Computed values

Crystal & Symmetry & Method & Result \\
\hline
Ga(SH)S & #33 & DFT (r2SCAN) & ΔE$_{f}$ -0.56 eV per atom \\
Sc$_{3}$Au$_{2}$AlZn$_{3}$ & #8 & MACE-MPA-0 (machine-learned potential) & volume 18.2 Å3/atom \\